Calculated properties

sodium iodide (NaI) (space group #194) by GW (G0W0@r2SCAN) => computed band-gap energy 6.15 eV [observed: NaI (phase not stated): band gap 5.9 eV (Tl-activated phosphor host)]
Ba6La2Au3 (space group #166) by DFT (PBEsol) => computed band-gap energy 0.00 eV
ordered Mg0.5Zn0.5O (space group #187), ε_[1-100] = +1%, uniaxial by mBJ => computed band-gap energy 3.24 eV [observed: Mg0.5Zn0.5O (alloy): band gap 4.5 eV (film)]
PbGeS2 (space group #11) by rev-vdW-DF2 => computed band-gap energy 0.60 eV